Calculated properties

## ordered ZrIn0.5Al0.5 (I4/mmm), (100) slab, 4.3 Å slab
HSE06 results
remark: doubtful: it includes the strain energy of another functional's geometry
specific surface energy: 1.51 J/m²